crystal  symmetry  system  functional  result
RuFe3Ga4  P4/mmm  -  PBEsol+DMFT  Sommerfeld constant 50.800 mJ/(mol K²)
La5IrGe2  Pnma  -  DFT (r2SCAN)  energy above the hull (EAH) 0.0 meV per atom; E_coh 5.18 eV/atom; total DOS at the Fermi energy 0.63 per eV per atom; bare Sommerfeld coefficient 11.92 mJ/(mol K²); mass per unit volume 7.31 g/cm^3; formation energy with SOC -0.857 eV/atom
Rh7Ir3  C2/m  -  DFT (r2SCAN)  energy above the hull (EAH) 9 meV per atom; E_coh 5.96 eV/atom; total DOS at the Fermi energy 1.13 per eV per atom; bare Sommerfeld coefficient 26.5 mJ/(mol K²); mass per unit volume 15.55 g/cm^3; formation energy with SOC -0.025 eV/atom
Ta7Ni  I4/mmm  -  PBEsol+DMFT  Sommerfeld constant 12.944 mJ/(mol K²)
Sr2Ca3Ag4  P21/c  -  DFT (r2SCAN)  energy above the hull (EAH) 0.0 meV per atom; E_coh 2.65 eV/atom; total DOS at the Fermi energy 0.56 per eV per atom; bare Sommerfeld coefficient 11.97 mJ/(mol K²); mass per unit volume 4.47 g/cm^3
La4IrTeS2  P2/m  -  r²SCAN+rVV10  energy above the hull (EAH) 86 meV per atom; E_coh 5.95 eV/atom; total DOS at the Fermi energy 0.63 per eV per atom; bare Sommerfeld coefficient 11.92 mJ/(mol K²); mass per unit volume 6.94 g/cm^3; formation energy with SOC -1.793 eV/atom
Nb2Co7  -  (001) thin film, ≈12-Å-thick layer  PBEsol+DMFT  Sommerfeld constant 86.130 mJ/(mol K²)
ruthenium(III) bromide (RuBr3)  P63/mcm  -  r²SCAN+rVV10  heat capacity C_v at 50 K 37.2 J/(mol K); heat capacity C_v at 100 K 68.8 J/(mol K); heat capacity C_v at 200 K 89.6 J/(mol K); heat capacity C_v at 298 K 94.8 J/(mol K); heat capacity C_v at 600 K 98.4 J/(mol K); heat capacity C_v at 1000 K 99.2 J/(mol K)